Computed values

compound, symmetry, functional, result
CsFeC2O6, "P-3, trigonal", r2SCAN, unit cell volume 148.9 Å³; number of formula units Z 1; volume per atom 14.89 Å³
Ag2BaSiSe4, "I-42m, tetragonal", r2SCAN+rVV10, unit cell volume 411.2 Å³; number of atoms in the cell 16
Mg2TeSe, "P-4m2, tetragonal", r2SCAN, unit cell volume 119.4 Å³; number of formula units Z 1; volume per atom 29.86 Å³
Ga4As3P, P-43m, LDA, unit cell volume 173.8 Å³; number of formula units Z 1; volume per atom 21.73 Å³
TiZr3O8, I-42m, r2SCAN, unit cell volume 265.9 Å³; number of formula units Z 2; volume per atom 11.08 Å³
ZnMo2, "P-3m1, trigonal", MS2, unit cell volume (3 atoms) 44.70 Å³
Sn6V6Th, "P6/mmm, hexagonal", r2SCAN+rVV10, unit cell volume 242.3 Å³; number of formula units Z 1
IrNiCo2Hf4, "Pmm2, orthorhombic", r2SCAN, unit cell volume 259.3 Å³; number of atoms in the cell 16; volume per atom 16.21 Å³
CuZnSe2, P-4m2, r2SCAN, unit cell volume (16 atoms) 342.4 Å³; volume per atom 21.40 Å³
ordered Ga0.6Al0.4N, "R3m, rhombohedral", r2SCAN+D4, unit cell volume (hexagonal axes) 327.7 Å³; number of atoms in the cell 30
Li2NbSbO6, R3, r2SCAN, "unit cell volume (hexagonal axes, Z = 3) 312.0 Å³"
CrCs2F2I4, "I4/mmm, tetragonal", PBEsol, unit cell volume 662.0 Å³; number of atoms in the cell 18
SrBa4O4, "R-3m, rhombohedral", r2SCAN, "unit cell volume (hexagonal axes, 27 atoms) 645.6 Å³; volume per atom 23.91 Å³"
AlPO4, P42/mnm, r2SCAN, unit cell volume 433.7 Å³; number of formula units Z 4; volume per atom 18.07 Å³
SnZrTiWS8, "P-1, triclinic", r2SCAN+D3(BJ)-ATM, unit cell volume (Z = 1) 259.7 Å³
Tl3Rh, "Pnma, orthorhombic", r2SCAN, unit cell volume 383.4 Å³; number of atoms in the cell 16; volume per atom 23.96 Å³
SnIn2Ni6Sb, "Pmm2, orthorhombic", PBEsol, unit cell volume (10 atoms) 151.4 Å³
K2FrAs, "P63cm, hexagonal", r2SCAN, unit cell volume (24 atoms) 1019 Å³
Ti3NbC3H, "R3m, rhombohedral", r2SCAN, unit cell volume (hexagonal axes) 248.6 Å³; number of formula units Z 3; volume per atom 10.36 Å³
AgK2As, "Cmcm, orthorhombic", PET-OMAD-S (machine-learned potential), unit cell volume (16 atoms) 462.7 Å³
α-NiS, P63/mmc, r2SCAN, unit cell volume (Z = 2) 52.58 Å³
GaCu2Sc2, "P4/mbm, tetragonal", PET-MAD-S 1.6 (machine-learned potential), unit cell volume 168.1 Å³; number of atoms in the cell 10; volume per atom 16.81 Å³
Al2Cu2PdNiTi2, "P-4m2, tetragonal", r2SCAN, unit cell volume 108.5 Å³; number of formula units Z 1
V2Pb3BaO8, "Amm2, orthorhombic", PBEsol, unit cell volume 381.2 Å³; number of formula units Z 2
CuO, "I41/acd, tetragonal", r2SCAN+U, unit cell volume 311.0 Å³; number of atoms in the cell 32; volume per atom 9.720 Å³
TiSi3C4, "P3m1, trigonal", PBEsol, unit cell volume (8 atoms) 87.66 Å³; volume per atom 10.96 Å³
ordered Si0.5Ge0.25Sn0.25, "P3m1, trigonal", PBEsol, unit cell volume (4 atoms) 95.54 Å³
iseite (Mo3Mn2O8), -, LDA, unit cell volume 279.0 Å³; number of atoms in the cell 26; volume per atom 10.73 Å³
NbIr, Pmma, PBE, unit cell volume (Z = 2) 65.11 Å³; volume per atom 16.28 Å³
TlIrNbLi, "F-43m, cubic", HSE12, unit cell volume 254.4 Å³; number of atoms in the cell 16; volume per atom 15.90 Å³
ordered Hf0.4Zr0.6N, "I4/mmm, tetragonal", PBEsol, unit cell volume (20 atoms) 232.8 Å³
Rb4SSe, "P4/mmm, tetragonal", PBEsol, unit cell volume 239.0 Å³; number of formula units Z 1